DFT results

At the r2SCAN+rVV10 level, LiTiW6Si14N28 [R3, #146] shows a unit-cell volume (hexagonal axes, Z = 3) of 1586 Å³.